First-principles data

r²SCAN with spin–orbit coupling run on Cu2BeSnTe4 (I-4), p-type transport (remark: The undoped crystal's own electrons and holes change the coefficient by 10 μV/K or more up to 10¹⁸ per cm³ at 300 K, up to 10¹⁹ at 600 K and up to 10²⁰ at 900 K, and the second set's often at heavier doping and lower temperature too. Those values, of which some even have their sign reversed, hang on the gap, and on giving electrons and holes the same relaxation time. r2SCAN usually makes a gap too narrow. HSE06 gives these bands a gap of 0.57 eV) finished: largest ratio of power factor to scattering time at room temperature = 5.2 ×10¹⁰ W/(m K² s), largest ratio of power factor to scattering time at 600 K = 19 ×10¹⁰ W/(m K² s), largest ratio of power factor to scattering time at 900 K = 39 ×10¹⁰ W/(m K² s)